{"compound": "Mg17RhZn11", "space_group": "Cm", "method": "r²SCAN", "plasma energy ħω_p [eV]": 4.06, "root-mean-square Fermi velocity [×10⁵ m/s]": 6.23, "interconnect figure of merit ρλ [×10⁻¹⁶ Ω m²]": 19.6, "minimum plasma energy ħω_p [eV]": 3.98, "ħω_p (max) [eV]": 4.17, "best-axis ρλ [×10⁻¹⁶ Ω m²]": 18.4}